First-principles data

At the DFT (r2SCAN) level, NaSrRuO4 (space group I4mm) shows a mean electron effective mass of 0.26 electron masses.

At the DFT (r2SCAN) level, Rb3CaF6 (space group P-1) shows a mean Bader basin volume (Rb) of 25.6 Å³, a mean Bader basin volume (Ca) of 11.9 Å³ and a mean Bader basin volume (F) of 17.5 Å³.

At the DFT (r2SCAN) level, NaC9H7O7 (space group P-1) (-0.5% axial strain in the [001] direction) (remark: without LO-TO splitting) shows a highest zone-center phonon frequency of 3606 cm⁻¹.

According to DFT (PBEsol), corundum-type V2O3 (+1.6% axial strain in the [0001] direction) (remark: doubtful) has a lowest optical phonon at the zone centre (negative if imaginary) of 230.6 cm⁻¹.

At the DFT (r2SCAN) level, SrNi4Si6 (space group I-42m) shows a states at the Fermi level per eV per atom of its element (Sr 4d) of 0.27, a states at the Fermi level per eV per atom of its element (Ni 3d) of 0.33 and a states at the Fermi level per eV per atom of its element (Si 3p) of 0.27.

According to DFT (PBEsol), WTi2IrO8 (space group Cmm2) has a theoretical band gap of 0.00 eV.

At the DFT (r2SCAN) level, Ca2ZnO3 (space group Cmc21) shows an electrons per atom (filled shells, Zn 3d) of 10, a band centre from the valence band top (filled shells, Zn 3d) of -4.31 eV, an electrons per atom (filled shells, O 2p) of 5.4 and a band centre from the valence band top (filled shells, O 2p) of -1.63 eV.

At the DFT (r2SCAN) level, BaY2MgO5 (space group Immm) shows an electron Frohlich coupling of 2.90, an electron polaron binding of 171 meV, an electron polaron mass of 1.4 m_e and a mean longitudinal polar phonon of 57 meV.

According to r²SCAN+rVV10, Au2TeS (space group Cm) has a states at Fermi level with spin-orbit coupling of 0.09 per eV per atom.

According to r²SCAN+rVV10, K4U3TiS8 (space group R-3m) has a states at the Fermi level of 0.20 per eV per atom.

At the DFT (PBEsol) level, Sc2GeO4 (space group R-3m) (pressure: 3 GPa) shows a hole mass (harmonic mean over directions) of 2.158 m_e.

At the HSE06 with spin–orbit coupling level, GaAs/Al0.0625Ga0.9375As0.625P0.375 on GaAs(001) shows an electron barrier from the first layer into the second of 0.224 eV, a hole barrier from the first layer into the second of 0.141 eV, a theoretical first layer's gap of 1.30 eV and a theoretical second layer's gap of 1.67 eV.

At the r²SCAN+rVV10 shifted to the HSE06 gap level, Cs3AgMg2Br8 (space group P-3m1) shows a refractive index at long wavelengths of 1.72, an electronic permittivity of 2.97, a refractive index at 589 nm of 1.75, a birefringence at long wavelengths of 0.030, a birefringence at 589 nm of 0.031 and a Abbe number of 35.

At the DFT (r2SCAN) level, double perovskite Ba2MgWO6 shows a net magnetic moment of 0.00 μB per atom.

According to r²SCAN+rVV10, C12H10Cl3P (space group C2/c) has a formation energy of -0.11 eV per atom.

At the r²SCAN+U level, tetragonal perovskite PbVO3 shows a largest spin moment within a sphere of 0.71 μB.